First-principles data

compound	space group	functional	result
SnPtSSe3	Pm	BEEF-vdW	volume of the unit cell (6 atoms) 153.9 Å³
CsNd2CuSe3S	Cmcm, No. 63	HSE06	cell volume V 912.6 Å³; number of formula units Z 4
ZrTiSn2Se8	P2/m, No. 10	PBE+D3(BJ)	unit cell volume 291.6 Å³; number of atoms in the cell 12; volume per atom 24.30 Å³
In3As2Sb	I-4m2, No. 119	PBE	cell volume V (12 atoms) 383.0 Å³